{"formula": "Sr2AuO4", "sg": "I4/mmm", "xc": "DFT-HSE06", "conventional cell volume [Å³]": 206.0, "number of atoms in the cell": 14}
{"formula": "NaLi3H8N4", "sg": "C2", "xc": "PET-MAD-S 1.6+D3(BJ) (machine-learned potential)", "unit-cell volume [Å³]": 274.8, "number of formula units Z": 2}